Computed values

ZrSnTe (space group P4/nmm) was studied in DFT-PBE, where its cell volume (Z = 2) equals 148.2 Å³ and its volume per atom equals 24.70 Å³.